With r2SCAN, we obtain for the Snᵢ⁰ defect in orthorhombic La₅Ir₂Sn (No. 69) (supercell of 32 atoms) a maximum host-atom displacement Δr_max of 2.531 Å.
With r2SCAN, we obtain for the Siᵢ⁰ defect in trigonal Hf₂CoNi₂Si₄ (No. 156) (supercell of 36 atoms) a maximum host-atom displacement Δr_max of 0.349 Å.
With HSE06, we obtain for the Nᵢ⁰ defect in orthorhombic HC₂N₃ (No. 36) (supercell of 48 atoms) a maximum host-atom displacement Δr_max of 0.803 Å.
Calculations on the Heᵢ⁰ defect in rhombohedral RbTlC₂O₆ (No. 148) (supercell of 40 atoms) with r2SCAN yield a maximum host-atom displacement Δr_max of 0.091 Å.